Computed values

According to r2SCAN meta-GGA, RbY2CuS4 [Cmcm, No. 63] has a hull distance of 0.0 meV/atom, a cohesive energy of 5.01 eV per atom and a mass density of 4.04 g/cm^3. At the r²SCAN+rVV10 level, C14H15N5O6 [Pc] shows a hull distance of 324 meV/atom, a cohesive energy of 4.84 eV per atom and a mass density of 1.53 g/cm^3.